Calculated properties

formula & method & remark & amorphous limit of thermal conductivity (Cahill–Pohl) at 300 K [W m⁻¹ K⁻¹] & Cahill–Pohl κ$_{min}$ in the high-temperature limit [W m⁻¹ K⁻¹] & longitudinal sound velocity [km/s] & S-wave velocity [km/s] \\
\hline
amorphous Zr50Al28Hf16Nb6 oxide & r2SCAN+rVV10 & a learned potential made the glass & 1.1 & 1.3 & 5.89 & 3.08 \\
amorphous silicon-tellurium-selenium (31 at.% Si, 5 at.% Te and 64 at.% Se) & r2SCAN+rVV10 & a learned potential made the glass; its conductivities tend to be high & 0.24 & 0.24 & 2.09 & 1.18 \\
amorphous germanium-antimony-tellurium-selenium (20 at.% Ge, 22 at.% Sb, 27 at.% Te and 31 at.% Se) & r2SCAN+rVV10 & a learned potential made the glass; its conductivities tend to be high & 0.27 & 0.27 & 2.34 & 1.27 \\
amorphous Hf-Sc-O (cation ratio Hf:Sc = 55:45) & r2SCAN+rVV10 & a learned potential made the glass & 1.0 & 1.2 & 5.43 & 2.86 \\